Simulation summary

According to HSE06 hybrid DFT, a random alloy of Sr3Si0.5Ge0.5O in Pnma has a calculated band-gap energy (incl. SOC) of 0.67 eV and a calculated bowing constant of the band gap of 0.06 eV.